First-principles data

According to PBEsol, an Au3In(1 0 0) slab [Pmmn, No. 59] has an electron work function of 4.90 eV.

At the r²SCAN shifted to the HSE06 gap level, K3Tl3OsO8 [C2/m, No. 12] shows a refractive index nc at 589 nm of 1.22, a refractive index nb at 589 nm of 1.67 and a RI (589 nm, ⊥ bc plane) of 2.12.

According to r2SCAN, Sc3Ru2RhGa3 [P-62m, No. 189] has a gallium 4s occupation number per atom of 1.2, a barycentre of the filled part of the Ga 4s band referenced to the Fermi energy of -6.80 eV, a gallium 4p occupation number per atom of 2.2 and a barycentre of the filled part of the Ga 4p band referenced to the Fermi energy of -2.96 eV.

At the Boltzmann equation in the hybrid HSE06 level, chalcopyrite silver gallium telluride (temperature: 300) shows a direction-averaged lattice thermal conductivity κ_lat at room temperature from the HSE06 phonon BTE of 2.08 W m⁻¹ K⁻¹, a smallest eigenvalue of κ_lat (HSE06, phonon BTE, T = 300 K) of 2.07 W m⁻¹ K⁻¹, a κL,max/κL,min at room temperature (HSE06, BTE) of 1.00 and a mean frequency-normalised phonon linewidth at room temperature from HSE06 Boltzmann transport of 2.58 %. As measured, it has a thermal conductivity of 1 W/(m K) (chalcopyrite, 300 K).

According to r²SCAN+U, a MnSn2NbO8(0 1 0) slab [Cmmm, No. 65] (terminated by 2 O over MnSn2NbO4) has an offset of the empty surface band minimum below the bulk CBM of 0.30 eV and an isotropic surface stress f (tensile positive) of 2.3 N/m.

At the r2SCAN level, Pd2AgAu [P4/mmm, No. 123] shows a volume of 16.1 A^3/atom.

At the r2SCAN level, MgPd7Cu4 [P-1, No. 2] shows a calculated energy gap of 0.00 eV.

At the r2SCAN level, Y5ZrN6 [C2/m, No. 12] shows a distance between the nearest zirconium and nitrogen atoms of 2.32 angstrom and a distance between the nearest yttrium and nitrogen atoms of 2.40 angstrom.

At the PBEsol level, the (100) surface of MgHg4SeTe4 [Imm2] (6.8 Å film) shows a surface electron affinity χ of 4.10 eV.

According to r²SCAN+rVV10, I41/amd Sn(100) on C2/m Pt3Si(11-1) has a work of separation W_sep of 2.33 J m⁻², a shortest distance across the interface of 2.65 angstrom and a work function of Sn minus that of Pt3Si of -1.24 eV.

According to r²SCAN+rVV10, SnP2S6 [Cc, No. 9] has a mass density of 2.83 g/cm³, a decomposition energy (negative if stable) of 101 meV atom⁻¹ and a cohesive energy of the solid of 3.50 eV atom⁻¹.

According to r²SCAN+rVV10 with HSE06 band edges, a scandium monovacancy in AgScP2Se6 [P-31c, No. 163] (under the most favorable growth conditions for the defect) (remark: further charges may be stable) has an E_f(q = -2, EF = E_VBM) of 2.99 eV and an E_f(q = -3, EF = E_VBM) of 4.54 eV.